Simulation summary

Au₆Y₂Zr (C2/m, #12)
functional: r2SCAN
plasma frequency: 3.14 eV
rms Fermi velocity: 4.54 ×10⁵ m/s
resistivity times mean free path: 24.8 ×10⁻¹⁶ Ω m²
lowest plasma frequency: 2.66 eV
highest plasma frequency: 3.83 eV
resistivity times mean free path along best axis: 17.8 ×10⁻¹⁶ Ω m²

AgCu₃Zn₂ (C2/m, #12)
functional: r2SCAN
plasma frequency: 8.05 eV
rms Fermi velocity: 11.4 ×10⁵ m/s
resistivity times mean free path: 8.99 ×10⁻¹⁶ Ω m²
lowest plasma frequency: 7.23 eV
highest plasma frequency: 8.85 eV
resistivity times mean free path along best axis: 7.78 ×10⁻¹⁶ Ω m²

NiPt (Pmc21)
functional: r2SCAN
plasma frequency: 4.27 eV
rms Fermi velocity: 3.01 ×10⁵ m/s
resistivity times mean free path: 10.5 ×10⁻¹⁶ Ω m²
lowest plasma frequency: 3.98 eV
highest plasma frequency: 4.70 eV
resistivity times mean free path along best axis: 8.91 ×10⁻¹⁶ Ω m²

CoCuGa₂La (P4/nmm, #129)
functional: r2SCAN
plasma frequency: 2.77 eV
rms Fermi velocity: 3.34 ×10⁵ m/s
resistivity times mean free path: 22.7 ×10⁻¹⁶ Ω m²
lowest plasma frequency: 1.04 eV
highest plasma frequency: 3.31 eV
resistivity times mean free path along best axis: 16.0 ×10⁻¹⁶ Ω m²

GeInLaSn (Pmmm, #47)
functional: r2SCAN
plasma frequency: 6.63 eV
rms Fermi velocity: 9.49 ×10⁵ m/s
resistivity times mean free path: 11.4 ×10⁻¹⁶ Ω m²
lowest plasma frequency: 6.25 eV
highest plasma frequency: 6.85 eV
resistivity times mean free path along best axis: 10.7 ×10⁻¹⁶ Ω m²

MgYZr₂ (P4mm, #99)
functional: r2SCAN
plasma frequency: 3.03 eV
rms Fermi velocity: 2.94 ×10⁵ m/s
resistivity times mean free path: 17.2 ×10⁻¹⁶ Ω m²
lowest plasma frequency: 2.37 eV
highest plasma frequency: 3.31 eV
resistivity times mean free path along best axis: 14.4 ×10⁻¹⁶ Ω m²

Au₃Cu₂Ta (P4/mmm, #123)
functional: r2SCAN
plasma frequency: 6.47 eV
rms Fermi velocity: 7.09 ×10⁵ m/s
resistivity times mean free path: 8.87 ×10⁻¹⁶ Ω m²
lowest plasma frequency: 5.33 eV
highest plasma frequency: 6.97 eV
resistivity times mean free path along best axis: 7.68 ×10⁻¹⁶ Ω m²

Ca₂CoFeO₆ (P-1, #2)
functional: r2SCAN+U
plasma frequency: 1.08 eV
rms Fermi velocity: 3.54 ×10⁵ m/s
resistivity times mean free path: 162 ×10⁻¹⁶ Ω m²
lowest plasma frequency: 0.55 eV
highest plasma frequency: 1.63 eV
resistivity times mean free path along best axis: 77.7 ×10⁻¹⁶ Ω m²

MnP₂SrTc (I-4m2, #119)
functional: r2SCAN
plasma frequency: 3.34 eV
rms Fermi velocity: 4.78 ×10⁵ m/s
resistivity times mean free path: 21.8 ×10⁻¹⁶ Ω m²
lowest plasma frequency: 1.86 eV
highest plasma frequency: 3.87 eV
resistivity times mean free path along best axis: 16.6 ×10⁻¹⁶ Ω m²

InHf4S8 (R-3m)
functional: r2SCAN+rVV10
plasma frequency: 2.10 eV
rms Fermi velocity: 3.67 ×10⁵ m/s
resistivity times mean free path: 42.5 ×10⁻¹⁶ Ω m²
lowest plasma frequency: 0.53 eV
highest plasma frequency: 2.54 eV
resistivity times mean free path along best axis: 29.0 ×10⁻¹⁶ Ω m²

Ni₅Pt₂ (C2/c, #15)
functional: r2SCAN
plasma frequency: 4.68 eV
rms Fermi velocity: 3.18 ×10⁵ m/s
resistivity times mean free path: 9.65 ×10⁻¹⁶ Ω m²
lowest plasma frequency: 4.56 eV
highest plasma frequency: 4.84 eV
resistivity times mean free path along best axis: 8.83 ×10⁻¹⁶ Ω m²

IrSr (P6₃/mmc, #194)
functional: r2SCAN
plasma frequency: 5.38 eV
rms Fermi velocity: 10.7 ×10⁵ m/s
resistivity times mean free path: 19.1 ×10⁻¹⁶ Ω m²
lowest plasma frequency: 1.61 eV
highest plasma frequency: 9.03 eV
resistivity times mean free path along best axis: 7.05 ×10⁻¹⁶ Ω m²

BaIn2Sn6 (Immm)
functional: r2SCAN
plasma frequency: 4.33 eV
rms Fermi velocity: 7.36 ×10⁵ m/s
resistivity times mean free path: 20.9 ×10⁻¹⁶ Ω m²
lowest plasma frequency: 3.14 eV
highest plasma frequency: 5.48 eV
resistivity times mean free path along best axis: 14.0 ×10⁻¹⁶ Ω m²

GePt₃Sn₄Sr₂ (P-4m2, #115)
functional: r2SCAN
plasma frequency: 3.92 eV
rms Fermi velocity: 6.01 ×10⁵ m/s
resistivity times mean free path: 20.4 ×10⁻¹⁶ Ω m²
lowest plasma frequency: 2.28 eV
highest plasma frequency: 4.53 eV
resistivity times mean free path along best axis: 15.8 ×10⁻¹⁶ Ω m²

FP₃Sr₆ (Cmc2₁, #36)
functional: r2SCAN+rVV10
plasma frequency: 1.51 eV
rms Fermi velocity: 3.00 ×10⁵ m/s
resistivity times mean free path: 67.2 ×10⁻¹⁶ Ω m²
lowest plasma frequency: 1.19 eV
highest plasma frequency: 1.98 eV
resistivity times mean free path along best axis: 37.8 ×10⁻¹⁶ Ω m²

Ba3Ni7Al2 (R-3m)
functional: r2SCAN
plasma frequency: 2.78 eV
rms Fermi velocity: 3.10 ×10⁵ m/s
resistivity times mean free path: 21.8 ×10⁻¹⁶ Ω m²
lowest plasma frequency: 2.66 eV
highest plasma frequency: 2.85 eV
resistivity times mean free path along best axis: 21.0 ×10⁻¹⁶ Ω m²

Br₂Cu₃F₆Sn (C2/m, #12)
functional: r2SCAN+U
plasma frequency: 0.49 eV
rms Fermi velocity: 0.97 ×10⁵ m/s
resistivity times mean free path: 220 ×10⁻¹⁶ Ω m²
lowest plasma frequency: 0.09 eV
highest plasma frequency: 0.74 eV
resistivity times mean free path along best axis: 107 ×10⁻¹⁶ Ω m²

Cu₄PdY (F-43m, #216)
functional: r2SCAN
plasma frequency: 4.74 eV
rms Fermi velocity: 4.22 ×10⁵ m/s
resistivity times mean free path: 11.3 ×10⁻¹⁶ Ω m²

LaSc₂Zr (P4/mmm, #123)
functional: r2SCAN
plasma frequency: 3.32 eV
rms Fermi velocity: 2.84 ×10⁵ m/s
resistivity times mean free path: 14.6 ×10⁻¹⁶ Ω m²
lowest plasma frequency: 1.75 eV
highest plasma frequency: 3.87 eV
resistivity times mean free path along best axis: 10.9 ×10⁻¹⁶ Ω m²

CaGe₂Ni₂Sc (P-3m1, #164)
functional: r2SCAN
plasma frequency: 3.92 eV
rms Fermi velocity: 4.40 ×10⁵ m/s
resistivity times mean free path: 15.8 ×10⁻¹⁶ Ω m²
lowest plasma frequency: 2.42 eV
highest plasma frequency: 4.48 eV
resistivity times mean free path along best axis: 13.1 ×10⁻¹⁶ Ω m²

PtTi3N2 (P63/mmc)
functional: r2SCAN
plasma frequency: 3.92 eV
rms Fermi velocity: 4.11 ×10⁵ m/s
resistivity times mean free path: 14.1 ×10⁻¹⁶ Ω m²
lowest plasma frequency: 3.39 eV
highest plasma frequency: 4.16 eV
resistivity times mean free path along best axis: 12.2 ×10⁻¹⁶ Ω m²

CrMgS₄Ti (Imma, #74)
functional: r2SCAN
plasma frequency: 0.67 eV
rms Fermi velocity: 1.43 ×10⁵ m/s
resistivity times mean free path: 172 ×10⁻¹⁶ Ω m²
lowest plasma frequency: 0.45 eV
highest plasma frequency: 0.92 eV
resistivity times mean free path along best axis: 102 ×10⁻¹⁶ Ω m²

Sc3Ru3Ge2B (P-62m)
functional: r2SCAN
plasma frequency: 3.23 eV
rms Fermi velocity: 4.55 ×10⁵ m/s
resistivity times mean free path: 22.2 ×10⁻¹⁶ Ω m²
lowest plasma frequency: 2.22 eV
highest plasma frequency: 4.64 eV
resistivity times mean free path along best axis: 11.2 ×10⁻¹⁶ Ω m²

PS₃Y₄ (Pm-3m, #221)
functional: r2SCAN
plasma frequency: 5.77 eV
rms Fermi velocity: 8.63 ×10⁵ m/s
resistivity times mean free path: 13.0 ×10⁻¹⁶ Ω m²